Ga3Co5 [Cmmm, no. 65] by PBEsol+DMFT => largest persistent d-electron local moment in the paramagnet 1.710 μB, maximum instantaneous local moment of a d shell 1.914 μB, mass enhancement m*/m 3.098
Ti2RuNiP2 [I-42d] by PBEsol+DMFT => largest persistent d-electron local moment in the paramagnet 0.064 μB, maximum instantaneous local moment of a d shell 1.564 μB